Formula & Space group & System & Method & Figure of merit zT at 600 K and optimal electron doping, with κ$_l$ scaled from its 300 K value \\
\hline
RbInSb4 & C2 & temperature: 300 & derived from AMSET without the carriers' screening of phonons (r2SCAN's bands fitted to HSE06's, with spin-orbit coupling), and from the phonons' Boltzmann equation (r2SCAN+rVV10) & 2.39 \\